formula	symmetry	system	method	remark	E_form [eV]
orthorhombic TiTaRu2	Cmmm	neutral Ru vacancy (8-fold site), 24 atoms per supercell, pure elements as reference	rev-vdW-DF2	doubtful: it includes the strain energy of another functional's geometry	1.80